crystal & space group & functional & result \\
\hline
monoclinic Ge2SnCl8 & C2/m & rev-vdW-DF2 & conventional cell volume (22 atoms) 601.2 Å³ \\
rhombohedral Ca2RuZn3 & R-3m & PET-MAD-S 1.6 (machine-learned potential) & conventional cell volume (hexagonal axes, 18 atoms) 331.9 Å³; volume per atom 18.44 Å³ \\
monoclinic RbFe(O2)(S2O6) & P2/m & HSE & conventional cell volume (12 atoms) 182.8 Å³ \\
rhombohedral NaF3 & R-3m & PET-MAD-S 1.6 (machine-learned potential) & conventional cell volume (hexagonal axes) 141.2 Å³; number of atoms in the cell 12 \\